Formula; Space group; Functional; Result
orthorhombic In2TlF7; Cmmm, #65; r²SCAN; "electrons per atom (filled shells, In 5p) 0.5; band centre from the valence band top (filled shells, In 5p) -3.73 eV; electrons per atom (filled shells, F 2p) 5.6; band centre from the valence band top (filled shells, F 2p) -2.64 eV"
trigonal Na2PtO6H6; P-3, #147; r²SCAN+rVV10; "electrons per atom (filled shells, Pt 5d) 7.7; band centre from the valence band top (filled shells, Pt 5d) -3.16 eV; electrons per atom (filled shells, O 2p) 5.0; band centre from the valence band top (filled shells, O 2p) -3.60 eV; electrons per atom (filled shells, H 1s) 0.3; band centre from the valence band top (filled shells, H 1s) -6.22 eV"
monoclinic Pt3NiFe; C2/c, #15; r²SCAN; "electrons per atom (filled shells, Fe 3d) 6.4; band centre from the Fermi level (filled shells, Fe 3d) -3.80 eV; electrons per atom (filled shells, Ni 3d) 8.7; band centre from the Fermi level (filled shells, Ni 3d) -2.09 eV; electrons per atom (filled shells, Pt 5d) 9.0; band centre from the Fermi level (filled shells, Pt 5d) -3.68 eV"
orthorhombic AgRuMg4La2; Amm2, #38; r²SCAN; "electrons per atom (filled shells, Ag 4d) 9.8; band centre from the Fermi level (filled shells, Ag 4d) -5.49 eV"